Simulation summary

Task: estimate the HSE06 + spin-orbit coupling result for the interface of Hg₀.₂₅Zn₀.₇₅Se₀.₉₃₇₅Te₀.₀₆₂₅ with Cd₀.₁₂₅Mg₀.₈₇₅Se₀.₉₃₇₅Te₀.₀₆₂₅ on InP(110).
Answer: conduction band offset Ec(second layer) − Ec(first layer) 0.939 eV, valence band offset Ev(first layer) − Ev(second layer) 0.737 eV, calculated energy gap of the first layer 1.262 eV and calculated energy gap of the second layer 2.937 eV

Task: estimate the HSE06 + spin-orbit coupling result for the interface of AlSb with In₀.₁₂₅Al₀.₀₆₂₅Ga₀.₈₁₂₅Sb on GaSb(001).
Answer: conduction band offset Ec(second layer) − Ec(first layer) -0.450 eV, valence band offset Ev(first layer) − Ev(second layer) -0.467 eV, calculated energy gap of the first layer 1.456 eV and calculated energy gap of the second layer 0.539 eV